Computed values

lutetium copper oxide Lu2Cu2O5 [Pna21, #33]; r2SCAN+U; unit cell volume: 449.3 Å³; number of formula units Z: 4
Co-Ni-Al compound CoNiAl2 [P4/mmm, #123]; DFT-PBE; unit cell volume: 47.80 Å³; number of formula units Z: 1; volume per atom: 11.95 Å³
SrPtCuSb2 [P4/nmm]; DFT-r2SCAN; cell volume: 230.5 Å³; number of formula units Z: 2; volume per atom: 23.05 Å³
Ca2Os2SiGeC [Cm]; DFT-PBEsol; cell volume (Z = 2): 243.6 Å³
Pd2AuSb [P4/mmm]; DFT-r2SCAN; cell volume: 69.92 Å³; number of atoms in the cell: 4; volume per atom: 17.48 Å³
sodium copper sulfide Na2Cu5S5 [P63/mmc, #194]; DFT-r2SCAN; volume of the conventional unit cell: 412.8 Å³; number of formula units Z: 2
barium lanthanum ruthenium oxide Ba2LaRuO6 [R-3, #148]; PET-OMat-S (machine-learned potential) (remark: not the ground state); unit-cell volume (hexagonal axes, 30 atoms): 481.4 Å³
calcium titanium tin oxide Ca2TiSnO6 [P4/mmm, #123]; MACE-MPA-0 (machine-learned potential); unit-cell volume: 125.8 Å³; number of formula units Z: 1
In2NSb [R3m]; DFT-PBEsol; unit cell volume (hexagonal axes): 281.9 Å³; number of atoms in the cell: 12; volume per atom: 23.49 Å³
CaPb2Te3 [Immm]; DFT-r2SCAN; volume of the unit cell: 411.6 Å³; number of formula units Z: 2
silver indium sulfide AgInS2 [P63mc, #186]; DFT-r2SCAN; volume of the unit cell: 173.5 Å³; number of atoms in the cell: 8; volume per atom: 21.69 Å³
ZrSi2O6 [C222, #21]; rigid-ion Morse (force field); cell volume: 319.3 Å³; number of atoms in the cell: 18